First-principles data

When NiIrGe (Pnma) is calculated with DFT-r2SCAN, the magnetisation is 0.11 T and the spin polarisation at Fermi level is -29 %.
We ran DFT-r2SCAN on CaRh4Sb12 (Im-3, #204) and found that its reflectance (450 nm) is 59 %, its reflectance (550 nm) is 55 %, its reflectance (633 nm) is 54 % and its reflectance (650 nm) is 54 %.
When fluorite-type CoSi2 (Fm-3m) is calculated with DFT-r2SCAN, the wavelength (dip in reflectance) is 600 nm and the reflectance (dip in reflectance) is 20 %.
When Be2MnCl6 (C2/c, #15) is calculated with r2SCAN+U, the distance to the next valence band of its spin is 0.09 eV.
When a (011)-oriented surface of (O2)NbF6 (Immm, #71) is calculated with r2SCAN+rVV10 (remark: perhaps lowered by a distortion), the surface energy is 0.17 J/m2.
We ran DFT-r2SCAN on Nb3S5 (P1) and found that its bulk modulus is 89 GPa.
We ran DFT-r2SCAN on Y3CuSiSe7 (P63, #173) and found that its field gradient Vzz (Y) is -5.01 ×10²¹ V/m², its field gradient's asymmetry (Y) is 0.69, its field gradient Vzz (Cu) is 8.00 ×10²¹ V/m², its field gradient's asymmetry (Cu) is 0.00, its quadrupole coupling size (Cu) is 42.6 MHz and its highest NQR line (Cu) is 21.3 MHz.
We ran DFT-r2SCAN on CaYCuSe3 (Cmcm, #63) (remark: elastically unstable) and found that its elastic constant (C44) is -1.3 GPa, its elastic constant (C55) is 30.5 GPa and its elastic constant (C66) is 35.0 GPa.
When CaIr2As2 (P4/nmm) is calculated with DFT-r2SCAN, the interband ε2 (3 eV) is 9.0 and the interband ε2 (5 eV) is 7.1.
We ran r2SCAN+U on Ce2Th3O9 (I-4m2, #119) and found that its nearest neighbours (Ce–O) is 2.28 Å and its nearest neighbours (Th–O) is 2.35 Å.
We ran r2SCAN+U on CsAgFeF6 (Pnma, #62) and found that its electron mass (along a) is 11 m_e.
We ran r2SCAN+rVV10 on a-Ag–Ga–Ge–Se (20 at.% Ag, 19 at.% Ga, 27 at.% Ge and 34 at.% Se) (remark: a learned potential made the glass) and found that its harmonic heat capacity (500 K) is 0.302 J/(g K) and its harmonic heat capacity (600 K) is 0.303 J/(g K).